First-principles data

Ba2Ni2Ga (space group No. 15) | r2SCAN meta-GGA | size of the Ni NMR quadrupolar coupling C_Q: 7.49 MHz | max. NQR freq. (Ni): 3.87 MHz | principal component of the electric field gradient at the gallium site: -4.82 ×10²¹ V/m² | η of the EFG at Ga: 0.44 | size of the Ga NMR quadrupolar coupling C_Q: 19.9 MHz | max. NQR freq. (Ga): 10.3 MHz